DFT results

1. Ag5Ba2S6Tm (space group C2/m, No. 12): DFT-r2SCAN shortest Ag–S distance 2.39 Å, shortest Tm–S distance 2.74 Å, shortest Ba–S distance 3.16 Å